Calculated properties

Calculations on ZrIrSb (space group F-43m) with r2SCAN meta-GGA yield a volume of the unit cell of 253.8 Å³ and a number of atoms in the cell of 12. Calculations on SrSc2O2 (space group P4/mmm, tetragonal) with r2SCAN meta-GGA yield a unit cell volume of 1552 Å³, a number of formula units Z of 15 and a volume per atom of 20.70 Å³. With HISS+SOC, we obtain for LaN2 (space group C2/c, monoclinic) a volume of the unit cell of 177.0 Å³ and a number of atoms in the cell of 12. With revPBE+D3, we obtain for ordered Al0.5Ga1.5O3 (space group Cm, monoclinic) a volume of the conventional unit cell (20 atoms) of 209.6 Å³. With r2SCAN+rVV10, we obtain for La2AuNi2 (space group Immm, orthorhombic) a cell volume (10 atoms) of 204.4 Å³. Calculations on V8O7F2 (space group R-3m) with r2SCAN+U+rVV10 yield a cell volume V (hexagonal axes, Z = 3) of 550.8 Å³. Calculations on ZrTaC2 (space group R-3m, rhombohedral) with r2SCAN+rVV10 yield a cell volume V (hexagonal axes, 12 atoms) of 143.0 Å³. Calculations on LuZnSi (space group P-6m2, hexagonal) with DFT (PBEsol) yield a cell volume V of 53.82 Å³ and a number of atoms in the cell of 3. Calculations on A15 Mo3Sn with PET-OMat-S (machine-learned potential) yield a unit cell volume (8 atoms) of 133.2 Å³ and a volume per atom of 16.65 Å³. Calculations on TiMoAl2Si2 (space group F222, orthorhombic) with r2SCAN meta-GGA yield a volume of the conventional unit cell (Z = 4) of 350.9 Å³. With DFT (PBEsol), we obtain for Cs2MgSnCl6 (space group Fm-3m, cubic) a unit cell volume (Z = 4) of 1169 Å³ and a volume per atom of 29.21 Å³. With SCAN, we obtain for alpha-GaF3 a cell volume (hexagonal axes) of 272.9 Å³ and a number of atoms in the cell of 24.